Simulation summary

With DFT (PBEsol), we obtain for Cu3Rh (I4/mmm) a unit cell volume (8 atoms) of 95.97 Å³. Calculations on KAlO2 (potassium metaaluminate) (P212121) with r2SCAN meta-GGA yield a unit cell volume of 228.6 Å³, a number of atoms in the cell of 16 and a volume per atom of 14.29 Å³.